Computed values

PBEsol+DMFT gives triclinic C<sub>6</sub>H<sub>8</sub>Cl<sub>6</sub>Cu<sub>2</sub>N<sub>4</sub> (No. 2) (under biaxial strain of -2.4% in the (001) plane, other dimensions fixed) (remark: not the ground state) an electronic heat capacity coefficient γ of 28.03 mJ/(mol K²).

PBEsol+DMFT gives tetragonal niobium sulfide (Nb<sub>2</sub>S) (No. 129) an electronic heat capacity coefficient γ of 5.913 mJ/(mol K²).